Calculated properties

At the r²SCAN level, Ni$_{31}$Si$_{12}$ [P321, No. 150] shows a cohesive energy of 5.12 eV per atom.

According to r²SCAN, PtK$_2$S$_2$ [Immm, No. 71] has a distance to the next valence band of 0.90 eV.